DFT results

Ca₂Ag₂IrO₆ in C2/m was studied in DFT-r2SCAN, where its electron mass 9° off the [101] direction equals 7.6 m₀, its conduction-band effective mass along b equals 10 m₀ and its electron mass 13° off the [10−1] direction equals 12 m₀. Holes in LaCuW2O8 in P-1 was studied in HSE06 with spin–orbit coupling, where its largest ratio of power factor to scattering time at 300 K equals 7.3 ×10¹⁰ W/(m K² s), its largest ratio of power factor to scattering time at 600 K equals 8.4 ×10¹⁰ W/(m K² s) and its largest ratio of power factor to scattering time at 900 K equals 7.6 ×10¹⁰ W/(m K² s). C₁₂H₁₂CdN₁₀O₂ in P2₁/c was studied in DFT-HSE06, where its calculated direct gap Eg^dir equals 4.37 eV and its calculated band gap including spin-orbit coupling equals 4.37 eV. Ti₂IrIn in P4/nmm was studied in DFT-PBEsol, where its magnetic moment per atom equals 0.00 μB per atom. The (02-21) face of scandium hydroxide (Sc(OH)₃) in R-3 was studied in DFT-r2SCAN, where its surface energy equals 0.79 J m-2. Within r²SCAN with spin–orbit coupling, Sr3AlN3 in P21/c is found to have a band gap Eg including spin-orbit coupling (r2SCAN) of 2.34 eV. SrGaSiH in P3m1 was studied in DFT-HSE06, where its calculated direct gap Eg^dir equals 1.73 eV and its calculated band gap including spin-orbit coupling equals 0.96 eV. NbAu₂ in P6/mmm was studied in DFT-PBEsol, where its enthalpy of formation equals -0.20 eV atom⁻¹. Within r²SCAN+rVV10, Sr₂SbH in P4/nmm (absolute temperature 300 K) is found to have an upper cut-off frequency enclosing 50% of the integrated spectral thermal conductivity κ(ω) of 68 cm-1 and an upper cut-off frequency enclosing 90% of the integrated spectral thermal conductivity κ(ω) of 123 cm-1. Within r²SCAN with HSE06 band edges, a Caᵢ center in SrCa₅O₆ in C2/m (at the chemical potential limit most favorable to the defect) (remark: further charges may be stable) is found to have a defect formation energy E^f for a mid-gap Fermi level of 3.51 eV. Holes in BiCuOTe in P4/nmm was studied in r²SCAN with spin–orbit coupling (remark: The undoped crystal's own electrons and holes change the coefficient by 10 μV/K or more up to 10²⁰ per cm³ at 300 K, up to 10²⁰ at 600 K and up to 10²¹ at 900 K, and the second set's often at heavier doping and lower temperature too. Those values, of which some even have their sign reversed, hang on the overlap, and on giving electrons and holes the same relaxation time. r2SCAN can close a real gap. HSE06 gives these bands a gap of 0.20 eV), where its Seebeck coefficient at 900 K and a carrier concentration of 1e+18 cm⁻³ equals -20 uV/K, its Seebeck coefficient at 900 K and a carrier concentration of 1e+19 cm⁻³ equals -18 uV/K and its Seebeck coefficient at 900 K and a carrier concentration of 1e+21 cm⁻³ equals 103 uV/K. BaSi₃ in P6₃/mmc was studied in DFT-r2SCAN, where its enthalpy of formation equals -0.23 eV atom⁻¹. Within DFT-r2SCAN, neodymium cuprate (Nd₂CuO₄) in Cmce is found to have a TN (without 4f moments) of 242 K, a mean-field transition temperature TMF without 4f moments of 449 K, a paramagnetic Curie temperature θp with 4f moments omitted of -207 K, a magnon bandwidth of 460 meV and a spin-wave velocity vsw (maximum) of 160 km/s. Within r²SCAN+rVV10, ZrOTe in P4/nmm (at 300 K) is found to have a 50% quantile of the κL-weighted phonon frequency distribution for a 100 nm grain size of 84 cm-1 and a 90% quantile of the κL-weighted phonon frequency distribution for a 100 nm grain size of 438 cm-1. Sr₄NiAu in C2/c was studied in DFT-r2SCAN, where its average Bader charge of Sr equals 1.04 e, its average Bader charge of Ni equals -2.37 e and its average Bader charge of Au equals -1.81 e. Interstitial Sr in Sr6SeS5 in C2/m was studied in r²SCAN+rVV10 with HSE06 band edges (remark: further charges may be stable), where its number of singly occupied orbitals in the +2 charge state equals 0.00 and its number of singly occupied orbitals in the +1 charge state equals 1. Within DFT-r2SCAN, Hf₃SiO₈ in P-43m is found to have a high-frequency relative permittivity of 4.41, an ε_ionic of 13.9, a refractive index of 2.10, an optical anisotropy Δn of 0.000, a below-gap reflectance of 0.126 and an electronic polarizability of 15.9 Å³ per formula unit. CaCuAu in P-6m2 was studied in DFT-r2SCAN, where its average Bader charge of Ca equals 1.43 e, its average Bader charge of Cu equals -0.29 e and its average Bader charge of Au equals -1.14 e. Within r²SCAN+rVV10, CuGaS₂(110) covered by RbLuS₂(10-11) is found to have an interface separation energy of 0.304 J m-2, a shortest film–substrate distance of 2.31 angstrom and an interfacial dipole energy of -2.02 eV. Rb₂CaMnCl₆ in Fm-3m was studied in r²SCAN+U+rVV10, where its enthalpy of formation equals -2.25 eV atom⁻¹. Mobile holes (h⁺) in Ca₄BiNTe in Cmcm was studied in HSE06 with spin–orbit coupling, where its Seebeck coefficient at 900 K and a carrier concentration of 1e+18 cm⁻³ equals 500 uV/K, its Seebeck coefficient at 900 K and a carrier concentration of 1e+19 cm⁻³ equals 324 uV/K and its Seebeck coefficient at 900 K and a carrier concentration of 1e+20 cm⁻³ equals 161 uV/K. Within DFT-r2SCAN, La(SO4)(OH) in P21/c is found to have a DOS effective mass md* of the conduction band of 37 m₀, an effective density of states in the conduction band at 300 K of 5.6e+21 per cm³, an energy separation to the next conduction band of 0.00 eV, an effective mass of a hole (m*h) of 2.8 m₀, a hole density-of-states effective mass of 5.6 m₀ and a valence band effective density of states Nv at 300 K of 3.3e+20 per cm³. N on S's site in K3VO3S in P21/m was studied in r²SCAN with HSE06 band edges, where its photoluminescence linewidth at 300 K for recombination of a valence-band hole with the defect in charge state -1 equals 0.64 eV. Zr2Ag on Si(001) was studied in DFT-r2SCAN, where its interface energy per unit area equals -1.32 J m-2.